formula, space group, functional, result
Zr₃Co₃Zn, Cmcm, DFT-r2SCAN, product of resistivity and electron mean free path along the least favourable axis 29.3 ×10⁻¹⁶ Ω m²
In, Cmcm, DFT-r2SCAN, product of resistivity and electron mean free path along the least favourable axis 9.12 ×10⁻¹⁶ Ω m²
CeRhAl₄Si₂, P4/mmm, DFT-r2SCAN, product of resistivity and electron mean free path along the least favourable axis 41.9 ×10⁻¹⁶ Ω m²
La4Bi2PSe, P2/m, r2SCAN+rVV10, product of resistivity and electron mean free path along the least favourable axis 34.4 ×10⁻¹⁶ Ω m²
TiNiIrZn, I4̄m2, DFT-r2SCAN, product of resistivity and electron mean free path along the least favourable axis 51.2 ×10⁻¹⁶ Ω m²
La5Pd2Sn, I4/mcm, DFT-r2SCAN, product of resistivity and electron mean free path along the least favourable axis 41.9 ×10⁻¹⁶ Ω m²; degree of spin polarization of the current -2 %
CrPd₂Cu₂, C2/m, DFT-r2SCAN, product of resistivity and electron mean free path along the least favourable axis 24.7 ×10⁻¹⁶ Ω m²
Ag₄Zn₄Al, I4/mmm, DFT-r2SCAN, product of resistivity and electron mean free path along the least favourable axis 13.2 ×10⁻¹⁶ Ω m²
Sr₂Ir₂In, C2/c, DFT-r2SCAN, product of resistivity and electron mean free path along the least favourable axis 43.9 ×10⁻¹⁶ Ω m²
TiNbGaAl, Pmmm, DFT-r2SCAN, product of resistivity and electron mean free path along the least favourable axis 11.7 ×10⁻¹⁶ Ω m²
La₂Ru₂Cu, C2/c, DFT-r2SCAN, product of resistivity and electron mean free path along the least favourable axis 50.9 ×10⁻¹⁶ Ω m²
ZrTi₂InC, P4/mmm, DFT-r2SCAN, product of resistivity and electron mean free path along the least favourable axis 22.3 ×10⁻¹⁶ Ω m²; degree of spin polarization of the current -47 %
CuIn, P6/mmm, DFT-r2SCAN, product of resistivity and electron mean free path along the least favourable axis 12.3 ×10⁻¹⁶ Ω m²
TaWB, Cmcm, DFT-r2SCAN, product of resistivity and electron mean free path along the least favourable axis 16.8 ×10⁻¹⁶ Ω m²
Pd6CuZn5, Cmmm, DFT-r2SCAN, product of resistivity and electron mean free path along the least favourable axis 17.2 ×10⁻¹⁶ Ω m²
ScCoIr2Ga4, R-3m, DFT-r2SCAN, product of resistivity and electron mean free path along the least favourable axis 57.1 ×10⁻¹⁶ Ω m²
V3Mo3Si2, Pmm2, DFT-r2SCAN, product of resistivity and electron mean free path along the least favourable axis 25.4 ×10⁻¹⁶ Ω m²
Ru2HfIn, P4/mmm, DFT-r2SCAN, product of resistivity and electron mean free path along the least favourable axis 14.4 ×10⁻¹⁶ Ω m²
Mg₆Rh₅Bi, Immm, DFT-r2SCAN, product of resistivity and electron mean free path along the least favourable axis 26.9 ×10⁻¹⁶ Ω m²
NiPt3Ga, Cmcm, DFT-r2SCAN, product of resistivity and electron mean free path along the least favourable axis 19.3 ×10⁻¹⁶ Ω m²; degree of spin polarization of the current 59 %
LaCo₂GeB, I4mm, DFT-r2SCAN, product of resistivity and electron mean free path along the least favourable axis 24.2 ×10⁻¹⁶ Ω m²
Mg₃ZrCo₈, R3m, DFT-r2SCAN, product of resistivity and electron mean free path along the least favourable axis 16.1 ×10⁻¹⁶ Ω m²; degree of spin polarization of the current 43 %
DyNi₄As₂, P4₂/mnm, DFT-r2SCAN, product of resistivity and electron mean free path along the least favourable axis 22.4 ×10⁻¹⁶ Ω m²
VMn₅Ga₂, I4/mmm, DFT-r2SCAN, product of resistivity and electron mean free path along the least favourable axis 20.1 ×10⁻¹⁶ Ω m²; degree of spin polarization of the current 72 %